First-principles data

## Ca2 Te6 Y3 in C2/m, no. 12
r2SCAN+rVV10 results
formation energy: -1.77 eV per atom

## alpha-ThSi$_2$
r²SCAN results
formation energy: -0.61 eV per atom
experiment: formation enthalpy = -42 kcal/mol (Cc (tetragonal, α), 298 K)

## ordered SnS$_{1.5}$Te$_{0.25}$Se$_{0.25}$ in P3m1, no. 156
optPBE-vdW results
formation energy: -0.41 eV per atom

## S4 Zn2 Zr1 in P4$_1$22, no. 91
r2SCAN+rVV10 results
formation energy: -1.21 eV per atom

## Ce2 O1 P2 Pt1 in C2/m, no. 12
r²SCAN results
formation energy: -2.05 eV per atom

## Ni1 Rh2 Ti3 in P4/mmm, no. 123
r²SCAN results
formation energy: -0.65 eV per atom

## Mg$_{0.5}$Ni$_{0.5}$WO$_4$ in P2/c, no. 13, random solid solution
r2SCAN+U results
formation energy: -2.27 eV per atom

## Ba2 Bi1 O6 Sc1 in Fm$\bar{3}$m, no. 225
r²SCAN results
formation energy: -2.68 eV per atom

## Cu2HgSnSeS2Te in Cm
PET-OMAD-S (machine-learned potential) results
formation energy: -0.24 eV per atom

## B2 Ga1 In2 N5 in Cm, no. 8
PET-MAD-S 1.6 (machine-learned potential) results
formation energy: -0.29 eV per atom

## C$_6$H$_8$N$_4$O$_4$ in Cc, no. 9
r2SCAN+rVV10 results
formation energy: -0.24 eV per atom

## As3 Cd2 Cs1 Zn2 in P4mm, no. 99
r2SCAN+rVV10 results
formation energy: -0.36 eV per atom

## Hf1 Pd4 Sn3 in R$\bar{3}$m, no. 166
LAK results
formation energy: -0.36 eV per atom

## Mg1 Rh1 Ru1 Si1 in F$\bar{4}$3m, no. 216
LDA results
remark: doubtful: it includes the strain energy of another functional's geometry
formation energy: -0.61 eV per atom

## In2SeSH2 in P1, 1 + 1 superlattice
PET-OMAD-S+D3(BJ) (machine-learned potential) results
remark: doubtful: it relaxed to a cell whose proportions differ from the given one's by over 8%
formation energy: -0.31 eV per atom

## H3 Ir1 O2 Th2 in Immm, no. 71
r2SCAN+rVV10 results
formation energy: -1.91 eV per atom

## UCl2F in Cmcm
r2SCAN+rVV10 results
formation energy: -2.83 eV per atom

## Ag2 Br6 Cs2 Sr1 in C2/m, no. 12
r2SCAN+rVV10 results
formation energy: -1.52 eV per atom

## ScAgSe2 in R3m
RPA@r2SCAN results
formation energy: -1.24 eV per atom

## Co3 Ge1 Hf2 in P6$_3$/mmc, no. 194
AM05 results
remark: doubtful: it includes the strain energy of another functional's geometry
formation energy: -0.59 eV per atom

## Cu3 Ir4 Ni1 in Fmm2, no. 42
PET-OMat-S (machine-learned potential) results
formation energy: 0.07 eV per atom

## AlRhF6 in R-3
RPA@r2SCAN results
formation energy: -2.67 eV per atom

## Al2 N1 P1 in Cm, no. 8
SCAN results
remark: doubtful: it includes the strain energy of another functional's geometry
formation energy: -0.99 eV per atom

## Cl2 F2 K2 Zn1 in I4/mmm, no. 139
r²SCAN results
formation energy: -2.40 eV per atom